Simulation summary

## TlCaSeBr in R3m
r2SCAN+rVV10 results
electron mass (in the ab plane): 1.1 m_e
electron mass (along c): 1.3 m_e